DFT results

According to DFT (r2SCAN), cubic intermetallic Mn2CoRu [F-43m] has an E_f of -0.04 eV atom⁻¹.